DFT results

Y3Sb2S (P-3m1); r2SCAN meta-GGA; unit cell volume (Z = 1): 161.2 Å³
W4CuAgGa2 (Pm); DFT (PBEsol); unit cell volume: 122.3 Å³; number of atoms in the cell: 8
orthorhombic tridymite (SiO2) (C2221); MACE-MPA-0 (machine-learned potential); unit cell volume: 379.2 Å³; number of atoms in the cell: 24
MgAg3Sn2 (Cmcm); r2SCAN meta-GGA; unit cell volume: 510.2 Å³; number of atoms in the cell: 24
post-perovskite CaTiO3 (Cmcm); HSE06 hybrid DFT; unit cell volume: 218.4 Å³; number of formula units Z: 4; volume per atom: 10.92 Å³
tetragonal MgF2; r2SCAN meta-GGA; unit cell volume (Z = 2): 64.36 Å³; volume per atom: 10.73 Å³
Al3BN2P2 (P3m1); rMS-RPBEl; unit cell volume: 106.8 Å³; number of formula units Z: 1
β-HfNBr; CHGNet 0.3.0+D3(BJ) (machine-learned potential); unit cell volume (hexagonal axes): 327.0 Å³; number of atoms in the cell: 18
TaTi2ReS8 (P2/m); r2SCAN+D3(BJ); unit cell volume: 228.1 Å³; number of atoms in the cell: 12; volume per atom: 19.01 Å³
LiAg3 (I4/mmm); r2SCAN meta-GGA; unit cell volume (Z = 2): 132.6 Å³
ScCu2P2 (P-3m1); r2SCAN meta-GGA; unit cell volume: 76.95 Å³; number of formula units Z: 1
cubic GeTe (Fm-3m); DFT (PBE); unit cell volume (Z = 4): 217.2 Å³
Cu2InScO4 (P2/m); MS0; unit cell volume (Z = 1): 107.6 Å³; volume per atom: 13.45 Å³
MgAlAsSe (Pmm2); HSE06 hybrid DFT; unit cell volume (20 atoms): 490.8 Å³; volume per atom: 24.54 Å³
AgBi3O6 (P2/m); MACE-MPA-0 (machine-learned potential); unit cell volume (Z = 1): 159.8 Å³
Pd3AuSn2Sb6 (R-3); DFT (PBEsol); unit cell volume (hexagonal axes): 831.8 Å³; number of formula units Z: 3
zinc-blende InAs (F-43m); DFT-LDA; unit cell volume: 219.0 Å³; number of formula units Z: 4
CaCu5-type LaNi5 (P6/mmm); DFT-LDA; unit cell volume (Z = 1): 79.26 Å³; volume per atom: 13.21 Å³
Ba2NCl (R-3m); DFT (PBEsol); unit cell volume (hexagonal axes): 320.7 Å³; number of formula units Z: 3; volume per atom: 26.73 Å³
HfTaSi4 (P2/c); MACE-MPA-0 (machine-learned potential); unit cell volume (Z = 2): 183.0 Å³
OsZn5 (Immm); DFT (PBEsol); unit cell volume: 161.2 Å³; number of atoms in the cell: 12; volume per atom: 13.43 Å³
Co2Pt6Zn4Si3 (Cmcm); DFT (PBE); unit cell volume (60 atoms): 898.8 Å³
Cs2RbGe3I9 (P-3m1); r2SCAN meta-GGA; unit cell volume (15 atoms): 625.8 Å³
LuMnCo (Imma); DFT (PBEsol) (remark: not the ground state); unit cell volume (12 atoms): 169.9 Å³
Fe6CoPt2Ni (P4mm); SevenNet-0 (machine-learned potential); unit cell volume (Z = 1): 124.9 Å³; volume per atom: 12.49 Å³
PbGe7 (P-4m2); r2SCAN+SOC; unit cell volume (Z = 1): 199.1 Å³
Li4Pd2HF (P3m1); r2SCAN meta-GGA; unit cell volume (Z = 1): 86.88 Å³
CrTiO4 (Cc); r2SCAN+U; unit cell volume: 472.8 Å³; number of atoms in the cell: 48
Sc3AlAs4S16 (I-4); HSE06 hybrid DFT; unit cell volume: 1287 Å³; number of atoms in the cell: 48
orthorhombic Mo2C; r2SCAN meta-GGA; unit cell volume: 149.5 Å³; number of atoms in the cell: 12
K4I3F (Pm-3m); PET-OMAD-S (machine-learned potential); unit cell volume: 311.8 Å³; number of formula units Z: 1
Pb3Si (P3m1); rVV10; unit cell volume (Z = 1): 148.6 Å³